Simulation summary

When BaAg3Sb2 [C2/m] is calculated with r2SCAN+rVV10, the mass density is 7.63 g/cm³, the formation energy with respect to competing phases is 28 meV/atom, the atomisation energy per atom is 3.35 eV/atom and the electronic density of states at the Fermi level N(EF) is 0.22 per eV per atom. When amorphous silicon aluminum oxynitride (Si0.78Al0.22O0.299N1.061) is calculated with r2SCAN+rVV10 (remark: a learned potential made the glass), the ρ is 2.983 g/cm³, the modulus of elasticity is 219 GPa, the mean cationic coordination number ⟨CN⟩ is 4.02, the average bond length is 1.752 Å and the ΔE_form is -1.51 eV/atom. We ran r2SCAN on Sc2GeTe [P63/mmc] (no spin) and found that its mass density is 5.15 g/cm³, its atomisation energy per atom is 4.76 eV/atom and its electronic density of states at the Fermi level N(EF) is 0.15 per eV per atom. When trigonal Al2 B2 Si1 [P3m1] is calculated with r2SCAN, the mass density is 2.94 g/cm³, the atomisation energy per atom is 4.73 eV/atom and the electronic density of states at the Fermi level N(EF) is 0.081 per eV per atom. When tetragonal As2 Cd3 Ge1 S2 [I-4m2] is calculated with r2SCAN, the mass density is 5.11 g/cm³, the formation energy with respect to competing phases is 11 meV/atom and the atomisation energy per atom is 2.80 eV/atom. We ran r2SCAN on Sr4Ca2Pb2NF [I4/mmm] and found that its mass density is 5.35 g/cm³, its formation energy with respect to competing phases is 16 meV/atom, its atomisation energy per atom is 3.59 eV/atom and its electronic density of states at the Fermi level N(EF) is 0.00 per eV per atom. We ran r2SCAN on tetragonal F16 Li14 Mg1 [I4/mmm] and found that its mass density is 2.71 g/cm³, its formation energy with respect to competing phases is 19 meV/atom and its atomisation energy per atom is 4.44 eV/atom. We ran r2SCAN+U+rVV10 on triclinic Cr2 F12 K1 [P-1] and found that its mass density is 3.25 g/cm³.